Computed values

Formula; Space group; Theory; Remark; Result
Co3Ni5Si4; P3m1; SevenNet-l3i5 (machine-learned potential); -; "unit cell volume 130.7 Å³; number of atoms in the cell 12"
Hf3Ru2Au; #123; HSE06; -; "unit cell volume (6 atoms) 106.9 Å³; volume per atom 17.82 Å³"
HfNiAl; #189; r²SCAN; -; "cell volume 138.9 Å³; number of atoms in the cell 9"
CuCdF6; #148; r²SCAN; -; "volume of the conventional unit cell (hexagonal axes) 307.2 Å³; number of atoms in the cell 24"
Fe5Pd; #65; r²SCAN; -; "volume of the unit cell 149.8 Å³; number of atoms in the cell 12"
PaB12; #225; r²SCAN; -; conventional cell volume (Z = 4) 421.2 Å³
MnFe2In; #225; PBEsol; not the ground state; "cell volume V 211.0 Å³; number of formula units Z 4"
Sc2TiNbO7; #8; PBEsol; -; volume of the conventional unit cell (22 atoms) 292.5 Å³
Ni2ZrSn; Fm-3m; r²SCAN; -; cell volume (16 atoms) 245.8 Å³
BaSc2F8; #12; r²SCAN; -; "volume of the unit cell 270.4 Å³; number of atoms in the cell 22; volume per atom 12.29 Å³"
Ca4Hf3O10; #139; r²SCAN; -; "unit cell volume 465.7 Å³; number of atoms in the cell 34"
NbNiCd; F-43m; TM; -; unit cell volume (12 atoms) 208.9 Å³
Ba3Sc2O6; #139; SevenNet-0 (machine-learned potential); -; "unit cell volume 380.3 Å³; number of atoms in the cell 22"
In2GaS4; #227; r²SCAN; -; "volume of the conventional unit cell 1243 Å³; number of atoms in the cell 56; volume per atom 22.20 Å³"
SrBaHfTiO6; #123; r²SCAN; -; "volume of the unit cell 266.0 Å³; number of formula units Z 2"
RbTlBr4; #88; r2SCAN+rVV10; -; "unit cell volume 890.9 Å³; number of formula units Z 4"
Mn3Ru; #63; r²SCAN; -; cell volume (Z = 4) 222.1 Å³
LiPH2Se2; #12; r²SCAN; -; "volume of the conventional unit cell (Z = 4) 462.2 Å³; volume per atom 19.26 Å³"
AuAlSiSe4; #82; AM05; -; "unit cell volume 333.3 Å³; number of formula units Z 2"
Fe2Sb; #129; HSE06; -; unit cell volume (6 atoms) 100.9 Å³
Sc3InN4; #47; PBE; -; "unit cell volume 95.40 Å³; number of formula units Z 1"
In5P3As2; #160; GFN1-xTB (tight binding); -; "volume of the unit cell (hexagonal axes) 813.7 Å³; number of formula units Z 3"
YRhSn2; Cmcm; r²SCAN; -; "unit-cell volume (16 atoms) 348.2 Å³; volume per atom 21.76 Å³"
Mg2Al2S2Se3; #164; r2SCAN+D3(BJ); -; volume of the conventional unit cell (9 atoms) 196.3 Å³